Simulation summary

When γ-TiAl (P4/mmm) is calculated with PBEsol, the conventional cell volume is 31.53 Å³ and the number of atoms in the cell is 2.
We ran r2SCAN on Re2OsB2 (P4/mbm) and found that its conventional cell volume is 109.9 Å³ and its number of formula units Z is 2.